crystal	space group	case	functional	result	experimental value
Ti2Ge3	Cmce	-	r2SCAN meta-GGA	energy above hull 124 meV/atom; cohesive energy 4.61 eV/atom; states at Fermi level 0.43 per eV per atom; unenhanced Sommerfeld coefficient 5.10 mJ/(mol K²); density 6.21 g/cm³	-
AlB2-type CrB2	-	+1.5% biaxial strain parallel to (0001)	PBEsol+DMFT	electronic heat capacity coefficient γ 11.532 mJ/(mol K²)	unstrained CrB2 (P6/mmm): Sommerfeld coefficient 13.59 mJ/(mol K²)
V8C7	P4332	-	r2SCAN meta-GGA	isochoric heat capacity (50 K) 10 J/(mol K); isochoric heat capacity (100 K) 68 J/(mol K); isochoric heat capacity (200 K) 182 J/(mol K); isochoric heat capacity (298 K) 253 J/(mol K); isochoric heat capacity (600 K) 334 J/(mol K); isochoric heat capacity (1000 K) 358 J/(mol K)	-
Zn2AgMgBa2	Ibam	-	r2SCAN meta-GGA	energy above hull 68 meV/atom; cohesive energy 2.09 eV/atom; states at Fermi level 0.71 per eV per atom; unenhanced Sommerfeld coefficient 10.02 mJ/(mol K²); density 4.96 g/cm³	-
SrYPt2Ga2	P-3m1	-	r2SCAN meta-GGA	energy above hull 16 meV/atom; cohesive energy 4.87 eV/atom; states at Fermi level 0.53 per eV per atom; unenhanced Sommerfeld coefficient 7.44 mJ/(mol K²); density 8.89 g/cm³; formation energy with spin-orbit coupling -1.031 eV/atom	-
Sc8P3NS3	R-3m	-	r2SCAN meta-GGA	energy above hull 80 meV/atom; cohesive energy 5.52 eV/atom; states at Fermi level 0.52 per eV per atom; unenhanced Sommerfeld coefficient 18.4 mJ/(mol K²); density 3.38 g/cm³	-
In6Pd6Ba	Immm	-	r2SCAN meta-GGA	energy above hull 74 meV/atom; cohesive energy 3.71 eV/atom; states at Fermi level 0.47 per eV per atom; unenhanced Sommerfeld coefficient 14.6 mJ/(mol K²); density 9.43 g/cm³	-
Cu3Ni2Pt	Pm	-	PBEsol+DMFT	electronic heat capacity coefficient γ 18.210 mJ/(mol K²)	-
Al8Ir16HfSc7	Fm-3m	-	first-order quasi-harmonic phonons in HSE06 (with r2SCAN's k-mesh correction)	mean linear thermal expansion at 300 K by HSE06 7.1 10⁻⁶/K; mean linear thermal expansion from 300 to 1000 K by HSE06 7.6 10⁻⁶/K; mean Grüneisen parameter at 300 K by HSE06 1.82; thermal pressure coefficient at 300 K by HSE06 4.61 MPa/K; Reuss bulk modulus at 300 K by HSE06 213.3 GPa; heat capacity at constant pressure at 300 K by HSE06 736 J/(mol K)	-
RuCaP	P4/nmm	-	PBEsol+DMFT	electronic heat capacity coefficient γ 5.967 mJ/(mol K²)	-
Au2Mg2Sr	P4/mmm	-	r2SCAN meta-GGA	energy above hull 59 meV/atom; cohesive energy 3.02 eV/atom; states at Fermi level 0.52 per eV per atom; unenhanced Sommerfeld coefficient 6.15 mJ/(mol K²); density 7.42 g/cm³; formation energy with spin-orbit coupling -0.615 eV/atom	-
MoCrCa2O8	I-4m2	-	r2SCAN meta-GGA	mean linear thermal expansion coefficient at 300 K 7.348 10⁻⁶/K; thermal expansion coefficient across the c axis at 300 K 2.879 10⁻⁶/K; thermal expansion coefficient along the c axis at 300 K 16.29 10⁻⁶/K; mean Grüneisen parameter at 300 K 0.819; heat capacity at constant pressure at 300 K 224.2 J/(mol K); entropy at 298.15 K 252.0 J/(mol K)	-
ZnAu2Cu2	C2/m	-	r2SCAN meta-GGA	energy above hull 14 meV/atom; cohesive energy 3.33 eV/atom; states at Fermi level 0.29 per eV per atom; unenhanced Sommerfeld coefficient 3.35 mJ/(mol K²); density 13.51 g/cm³; formation energy with spin-orbit coupling -0.122 eV/atom	-
Al10Cu2MoW3	P4/mmm	+1% biaxial strain parallel to (001)	PBEsol+DMFT	electronic heat capacity coefficient γ 4.45 mJ/(mol K²)	-
Ti3HfS3Se5	P3m1	-	PBEsol+DMFT	electronic heat capacity coefficient γ 3.20 mJ/(mol K²)	-
Pb2InPa	P4/mmm	-	r2SCAN meta-GGA	energy above hull 0.0 meV/atom; cohesive energy 3.77 eV/atom; states at Fermi level 0.61 per eV per atom; unenhanced Sommerfeld coefficient 5.80 mJ/(mol K²); density 11.77 g/cm³; formation energy with spin-orbit coupling -0.187 eV/atom	-